Computed values

PBEsol predicts that Ti₂Zr₄La₃N₉ (#12) has a net magnetic moment of 0.00 μB/formula unit.
r2SCAN predicts that Zn₂Li (#139) has a total magnetic moment of 0.00 μB/formula unit.
r2SCAN predicts that Sn₆NiPr₂ (#38) (remark: 4f moments left out) has a total magnetic moment per formula unit of 0.00 μB.
r2SCAN predicts that Fe₃LaCaO₇ (#35) (remark: another spin order may be lower) has a total magnetic moment of 5.00 μB/formula unit.
r2SCAN predicts that U₂Ba₂Rb₂O₉ (#5) has a net moment of 0.00 μB/formula unit.
r2SCAN predicts that TiZn₂Sr₂N₄ (#12) has a total spin moment per formula unit of 0.00 μB.
r2SCAN gives HfCaLi₂F₈ (#82) a total spin moment of 0.00 μB/formula unit.
r2SCAN predicts that BiBa₂F₂ (#139) has a magnetic moment per formula unit of 0.00 μB.
r2SCAN gives In₃Ag₂Sr (#191) a magnetic moment of 0.00 μB/formula unit.
AM05 gives MoCo5 (P-62m) a magnetic moment of 3.87 μB/formula unit.
HSEsol gives Bi₅Ti₃Cs (#191) a magnetic moment of 0.30 μB per formula unit.
r2SCAN gives SrPa2O6 (Pnma) a total spin moment per formula unit of 0.00 μB.
r2SCAN gives molysite (FeCl₃) a net magnetic moment of 0.00 μB per formula unit.
r2SCAN gives Al₇NiCo₄Pt₂ (#6) (remark: another spin order may be lower) a magnetic moment of 3.41 μB per formula unit.
LDA gives Co2CuAl (Fmmm) (remark: another spin order may be lower) a total magnetic moment of 1.83 μB per formula unit.
r2SCAN+rVV10 predicts that Zn₂CdMg₂Te₅ (#5) has a magnetic moment of 0.00 μB/formula unit.